Crystal; Space group; Method; Electronic specific heat coefficient Cel/T [mJ/(mol K²)]
CaRu2BSnSi; P4mm; PBEsol+DMFT; 4.008
infinite-layer CaCuO2; -; PBEsol+DMFT; 3.872